Computed values

Formula & Symmetry & Method & Result \\
\hline
BeSiAsP & Cc & r²SCANh & cell volume V (Z = 4) 283.0 Å³ \\
Al4ZnCu8 & Pmm2, No. 25 & DFT-r2SCAN & unit cell volume (Z = 1) 168.5 Å³ \\
Pb2Cu2ScCa & P-3m1, No. 164 & r²SCAN+SOC & unit cell volume (Z = 1) 131.9 Å³ \\
NaLiPbO3 & C2/m & DFT-PBEsol & unit cell volume 293.3 Å³; number of atoms in the cell 24 \\
Ni3Pt2Fe5 & P2/m, No. 10 & PET-OMat-S (machine-learned potential) & conventional cell volume (Z = 1) 124.2 Å³ \\
HfS & I41md & DFT-r2SCAN & volume of the conventional unit cell 136.9 Å³; number of atoms in the cell 8; volume per atom 17.11 Å³ \\
Cu5Y4As8 & Amm2, No. 38 & DFT-r2SCAN & unit-cell volume (34 atoms) 622.2 Å³ \\
ZnCdCaS3 & Cm, No. 8 & MS0 & cell volume V 303.6 Å³; number of formula units Z 2 \\
PtLaGeN & P4/nmm, No. 129 & PET-OMat-S (machine-learned potential) & conventional cell volume 142.7 Å³; number of formula units Z 2 \\
Sr2CuIrIn4 & Amm2 & DFT-PBEsol & volume of the conventional unit cell (16 atoms) 374.8 Å³ \\
Al2Ga3AsSb4 & Imm2, No. 44 & DFT-r2SCAN & unit-cell volume 555.4 Å³; number of formula units Z 2 \\
Bi3Ru5CoMn3 & Imm2, No. 44 & MACE-MPA-0 (machine-learned potential) & volume of the unit cell (Z = 2) 379.5 Å³ \\
ZrTiCa2O6 & P4/mmm, No. 123 & SevenNet-l3i5 (machine-learned potential) & conventional cell volume 130.9 Å³; number of atoms in the cell 10 \\
Pt8Te7 & R3m, No. 160 & r²SCAN+rVV10 & unit-cell volume (hexagonal axes, Z = 3) 1072 Å³ \\
ordered Cd0.5Hg0.5Se & R3m, No. 160 & PET-OMAD-S (machine-learned potential) & unit cell volume (hexagonal axes, 12 atoms) 341.6 Å³ \\
ordered InP0.25As0.75 & Amm2, No. 38 & PET-OMat-S (machine-learned potential) & conventional cell volume 461.4 Å³; number of atoms in the cell 16 \\
Co5Hf4Y & P4/mmm, No. 123 & MACE-MPA-0 (machine-learned potential) & cell volume 162.3 Å³; number of formula units Z 1 \\
TiZrAs2Te2 & Imm2, No. 44 & PET-OMAD-S (machine-learned potential) & unit cell volume 253.4 Å³; number of formula units Z 2; volume per atom 21.12 Å³ \\
ordered Hf0.25Ti0.75S2 & R-3m, No. 166 & MACE-MPA-0 (machine-learned potential) & volume of the unit cell (hexagonal axes, 36 atoms) 751.9 Å³; volume per atom 20.89 Å³ \\
Ruddlesden-Popper Co2K3F7 & - & DFT-r2SCAN & cell volume V 343.7 Å³; number of atoms in the cell 24; volume per atom 14.32 Å³ \\
Al2NiCo5Nb4 & Amm2, No. 38 & DFT-HSE06 & conventional cell volume (Z = 2) 309.6 Å³; volume per atom 12.90 Å³ \\
NbHfN2 & C2, No. 5 & DFT-PBEsol & volume of the unit cell (32 atoms) 350.1 Å³; volume per atom 10.94 Å³ \\
Ca4ZrPd5 & P4/mmm & DFT-PBEsol & unit cell volume (Z = 1) 204.4 Å³ \\
Sc4PdIn3 & P4/mmm & DFT-r2SCAN & cell volume V (8 atoms) 170.4 Å³ \\